DFT results

compound, space group, functional, cell volume (14 atoms) [Å³], volume per atom [Å³]
BiTe2Cl4, P-1, rev-vdW-DF2, 449.1, 32.08